DFT results

When CsNa2GdBr6 (R3) is calculated with r²SCAN+rVV10, the effective density of states for holes at T = 300 K is 1e+21 per cm³, the VB1–VB2 splitting in the spin channel of the VBM is 0.00 eV and the energy offset to the valence-band maximum of the other spin channel is 0.02 eV.
When Zn2CrV3O8 (R-3) is calculated with r²SCAN+U, the effective density of states for holes at T = 300 K is 7.4e+20 per cm³, the VB1–VB2 splitting in the spin channel of the VBM is 0.15 eV and the energy offset to the valence-band maximum of the other spin channel is 1.12 eV.
When Rb2CoF6 (Fm-3m) is calculated with r²SCAN+U, the effective density of states for holes at T = 300 K is 3e+21 per cm³, the VB1–VB2 splitting in the spin channel of the VBM is 0.00 eV and the energy offset to the valence-band maximum of the other spin channel is 0.43 eV.
When Rb2NaMn3F12 (P-1) is calculated with r²SCAN+U, the effective density of states for holes at T = 300 K is 3e+20 per cm³, the VB1–VB2 splitting in the spin channel of the VBM is 0.00 eV and the energy offset to the valence-band maximum of the other spin channel is 2.36 eV.
When KNiCoCl6 (P312) is calculated with r²SCAN+U+rVV10, the effective density of states for holes at T = 300 K is 6.4e+20 per cm³, the VB1–VB2 splitting in the spin channel of the VBM is 0.00 eV and the energy offset to the valence-band maximum of the other spin channel is 0.26 eV.
We ran r²SCAN+rVV10 on KIn2UCl8 (P2/m) and found that its effective density of states for holes at T = 300 K is 6e+20 per cm³, its VB1–VB2 splitting in the spin channel of the VBM is 0.21 eV and its energy offset to the valence-band maximum of the other spin channel is 0.00 eV.
When tetragonal tungsten bronze K2CeTa5O15 is calculated with r²SCAN+U, the effective density of states for holes at T = 300 K is 9.8e+20 per cm³, the VB1–VB2 splitting in the spin channel of the VBM is 0.00 eV and the energy offset to the valence-band maximum of the other spin channel is 1.85 eV.
We ran r²SCAN+U on Cr2PaMoO8 (C2) and found that its effective density of states for holes at T = 300 K is 1.1e+20 per cm³, its VB1–VB2 splitting in the spin channel of the VBM is 0.33 eV and its energy offset to the valence-band maximum of the other spin channel is 1.20 eV.
We ran r2SCAN meta-GGA on Ba3V2O3S4 (P63) and found that its effective density of states for holes at T = 300 K is 4.3e+20 per cm³, its VB1–VB2 splitting in the spin channel of the VBM is 0.00 eV and its energy offset to the valence-band maximum of the other spin channel is 0.78 eV.
When LiMnCrF6 (P-31c) is calculated with r²SCAN+U, the effective density of states for holes at T = 300 K is 2.5e+21 per cm³, the VB1–VB2 splitting in the spin channel of the VBM is 0.00 eV and the energy offset to the valence-band maximum of the other spin channel is 2.65 eV.
When La6CmO12 (R-3) is calculated with r2SCAN meta-GGA, the effective density of states for holes at T = 300 K is 1.3e+21 per cm³, the VB1–VB2 splitting in the spin channel of the VBM is 0.00 eV and the energy offset to the valence-band maximum of the other spin channel is 0.03 eV.
We ran r²SCAN+rVV10 on Tl2Y2PaS6 (C2/m) and found that its effective density of states for holes at T = 300 K is 8.9e+20 per cm³, its VB1–VB2 splitting in the spin channel of the VBM is 1.66 eV and its energy offset to the valence-band maximum of the other spin channel is 1.60 eV.